First-principles data

With r2SCAN, we obtain for Hf4Se5S in C2/m an intensity reflection coefficient at 450 nm of 45 %, an intensity reflection coefficient at 550 nm of 47 %, an intensity reflection coefficient at 633 nm of 51 % and an intensity reflection coefficient at 650 nm of 51 %. With r²SCAN with HSE06's shift, we obtain for amorphous Ge43Te36S21 (remark: a learned potential made the glass) an optical constant n at 1550 nm of 3.739. With r2SCAN, we obtain for Sr5Au2 in C2/c a DOS at E_F with SOC of 0.86 per eV per atom. Calculations on Y8Sb3Te4S in R-3m with r²SCAN+rVV10 yield an imaginary part of the dielectric constant due to interband transitions at 0.5 eV of 25, an imaginary part of the dielectric constant due to interband transitions at 0.75 eV of 24, an imaginary part of the dielectric constant due to interband transitions at 1 eV of 11, an imaginary part of the dielectric constant due to interband transitions at 1.25 eV of 6.0, an imaginary part of the dielectric constant due to interband transitions at 1.5 eV of 4.9 and an imaginary part of the dielectric constant due to interband transitions at 2 eV of 5.2.